Simulation summary

Formula  Space group  System  Method  Remark  Result
C₁₆H₁₃FN₂O₆  P2₁, #4  -  r²SCAN+rVV10  -  electric field gradient (EFG) Vzz at fluorine nuclei 28.9 ×10²¹ V/m²; asymmetry parameter of the electric field gradient at F 0.11
MoMn₄C₂  P2₁, #4  -  r²SCAN+DMFT at 600 K with a fixed double counting  -  spectral weight on magnetic ions normalised to the total at the poorer edge of the DMFT energy gap, assigned 0 if there is no gap or a broad band sets it 0.00 %
Y2AsSe  I41/amd  -  r²SCAN  -  CIELAB lightness L* 50; a* coordinate in CIELAB color space -10; colour coordinate b* -12; chroma C* 16
C₄H₃Cl₂NS  P2₁/c, #14  -  r²SCAN+rVV10  -  electron effective mass me* at 5° from the (001) normal 0.95 m_0; effective mass of electrons at an angle of 5° to the crystallographic a axis 2.9 m_0
Li2Pt(OH)6  P-3  holes  HSE06+SOC  The holes are so heavy that they may hop rather than move in bands, which the calculation assumes  Seebeck coefficient at 900 K and a carrier concentration of 1e+18 cm⁻³ 846 μV K⁻¹; Seebeck coefficient at 900 K and a carrier concentration of 1e+19 cm⁻³ 648 μV K⁻¹; Seebeck coefficient at 900 K and a carrier concentration of 1e+20 cm⁻³ 449 μV K⁻¹; Seebeck coefficient at 900 K and a carrier concentration of 1e+21 cm⁻³ 247 μV K⁻¹
Fe₂Sn  Pnma, #62  -  r²SCAN  -  ρ 8.50 g/cm^3
VWSe₃Te  P3m1, #156  in the NbWSe₃Te lattice  rVV10  -  lowest zone-center optical phonon frequency (negative if imaginary) 17.65 cm⁻¹
tetragonal YOF  -  (1 0 3)-oriented surface  r²SCAN  -  E_surf 1.04 J/m2
Mg5In2Si2  Cmce  -  r²SCAN  -  number of electrons in occupied 5s states per In atom 1.5; occupied In 5s band center relative to the Fermi level -5.28 eV; number of electrons in occupied 5p states per In atom 2.8; occupied In 5p band center relative to the Fermi level -2.39 eV; number of electrons in occupied 3p states per Si atom 4.0; occupied Si 3p band center relative to the Fermi level -3.08 eV
LiMgBi  Cmmm, #65  -  r²SCAN  -  E_form -0.30 eV atom⁻¹
Tl2Pb2US6  C2/m  -  r²SCAN+rVV10 shifted to the HSE06 gap  -  long-wavelength refractive index 2.74; high-frequency dielectric constant 7.48; n(589 nm) 3.04; birefringence Δn at long wavelengths 0.206; Δn(589 nm) 0.334; absorption threshold for vertical transitions at α = 1 μm⁻¹ 2.55 eV
Hf₃Cu₄Sn₄  I4̄2m, #121  -  r²SCAN  -  imaginary dielectric function ε2 (interband only) at 3 eV 15; imaginary dielectric function ε2 (interband only) at 5 eV 9.5
ZnIn₂SnSb₄  I4̄2m, #121  fluorine interstitial (Fᵢ)  a hydrogen-like model (on r²SCAN's band mass)  a hydrogen-like estimate  acceptor CTL w.r.t. VBM 0.01 eV; depth ΔE of the deepest defect level from the closer of Ec and Ev 0.01 eV
GaSb/In₀.₁₈₇₅Ga₀.₈₁₂₅Sb heterojunction on Al₀.₀₆₂₅Ga₀.₉₃₇₅Sb(001)  -  -  HSE06+SOC  -  conduction band discontinuity ΔEc (positive if higher in the second layer) -0.096 eV; valence band discontinuity ΔEv (positive if higher in the first layer) -0.064 eV; calculated energy gap of the first layer 0.585 eV; calculated energy gap of the second layer 0.425 eV
CsSbCl6  C2/c  -  HSE  -  calculated direct gap Eg^dir 3.42 eV; calculated fundamental gap including spin–orbit effects 3.42 eV; calculated smallest same-k valence-to-conduction gap with SOC 3.42 eV
TaNi₈  I4/mmm, #139  -  r²SCAN  -  g(EF) 1.07 per eV per atom